DFT results

compound  symmetry  case  functional  remark  result
KO3  P21  -  HSE12  doubtful: differences from other cells or methods may come from unequal k-meshes, smearings or other settings  lowest optical-branch frequency at the BZ center (negative for an imaginary mode) -941.2 1/cm
ordered InP0.2As0.8  I-4m2  -  SOGGA11  -  lowest optical-branch frequency at the BZ center (negative for an imaginary mode) 24.95 1/cm
CuSn  P21/m  -  DFT-PBEsol  -  lowest optical-branch frequency at the BZ center (negative for an imaginary mode) 84.82 1/cm
Ti5Cr  P-1  -  DFT (r2SCAN)  -  lowest optical-branch frequency at the BZ center (negative for an imaginary mode) 88.45 1/cm
LaCo2Si  R-3m  -  DFT (r2SCAN)  -  lowest optical-branch frequency at the BZ center (negative for an imaginary mode) 77.84 1/cm
SrAgPt2Sn  I-4m2  -  DFT-PBEsol  -  lowest optical-branch frequency at the BZ center (negative for an imaginary mode) 66.96 1/cm; phonon-induced electrical resistivity parallel to the basal plane at 300 K 17.16 μΩ·cm; phonon resistivity ρ_ph parallel to c at T = 300 K 17.84 μΩ·cm; electron-phonon coupling constant λ 0.389; 300 K electron mean free path 8.583 nm
Mg2SiGeBi4  I-4  -  AM05  -  lowest optical-branch frequency at the BZ center (negative for an imaginary mode) 20.98 1/cm
Hg3ZnSe4  R3m  -  SevenNet-0 (machine-learned potential)  -  lowest optical-branch frequency at the BZ center (negative for an imaginary mode) 16.64 1/cm
In3Ga2As2P3  R3m  -  DFT-PBEsol  -  lowest optical-branch frequency at the BZ center (negative for an imaginary mode) 34.86 1/cm; Tr(κ_L)/3 at 300 K 15.46 W/m-K; lattice thermal conductivity perpendicular to the c axis at 300 K 17.49 W/m-K; isotropic average of the lattice thermal conductivity tensor at 300 K in the absence of isotopic disorder 15.58 W/m-K
TlYTe2  R3m  -  BLYP  -  lowest optical-branch frequency at the BZ center (negative for an imaginary mode) 33.06 1/cm
PdZr2  I4/mcm  -  hybrid DFT (HSE06)  -  lowest optical-branch frequency at the BZ center (negative for an imaginary mode) 108.3 1/cm
CuBOSe  Cc  -  DFT-PBEsol  -  lowest optical-branch frequency at the BZ center (negative for an imaginary mode) 35.54 1/cm
BeMgSi2As4  I-42m  -  DFT-PBEsol  -  lowest optical-branch frequency at the BZ center (negative for an imaginary mode) 84.15 1/cm
H5NBr2  Imm2  at 6 GPa  vdW-DF3-opt2  -  lowest optical-branch frequency at the BZ center (negative for an imaginary mode) 100.2 1/cm
Cd2Zn5S7  R3m  -  PET-MAD-S 1.6 (machine-learned potential)  -  lowest optical-branch frequency at the BZ center (negative for an imaginary mode) 27.16 1/cm; Tr(κ_L)/3 at 300 K 8.536 W/m-K; lattice thermal conductivity perpendicular to the c axis at 300 K 9.869 W/m-K; κ_L along the c axis at 300 K 5.871 W/m-K; isotropic average of the lattice thermal conductivity tensor at 300 K in the absence of isotopic disorder 8.945 W/m-K
ZnAlB4  P6/mmm  -  DFT-PBEsol  -  lowest optical-branch frequency at the BZ center (negative for an imaginary mode) 37.47 1/cm